DFT results

At the DFT-HSE06 level, Ta<sub>2</sub>NiAl<sub>3</sub> (#194) shows a unit cell volume (Z = 2) of 175.0 Å³.
According to r2SCAN+rVV10, Na3BiSe3 (Pnma) has a volume of the unit cell of 740.0 Å³ and a number of atoms in the cell of 28.
At the DFT-HSE06 level, CaLaAu<sub>2</sub> (#225) shows a unit cell volume (Z = 4) of 409.1 Å³.
At the MACE-MPA-0 (machine-learned potential) level, δ-Al<sub>3</sub>Ni<sub>2</sub> (#164) shows a unit cell volume (Z = 1) of 69.25 Å³ and a volume per atom of 13.85 Å³.
At the RPBE level, B<sub>13</sub>Ge<sub>2</sub> (#166) shows a conventional cell volume (hexagonal axes, 45 atoms) of 428.8 Å³.
At the WC level, ZrCrN<sub>2</sub> (#187) (remark: not the ground state) shows a unit cell volume (Z = 1) of 49.93 Å³.
At the DFT-r2SCAN level, Sc<sub>3</sub>Al<sub>2</sub>N<sub>2</sub> (#166) shows a volume of the conventional unit cell (hexagonal axes, Z = 3) of 315.4 Å³.
According to DFT-r2SCAN, KPrSiS<sub>4</sub> (#4) has a unit cell volume of 363.9 Å³ and a number of formula units Z of 2.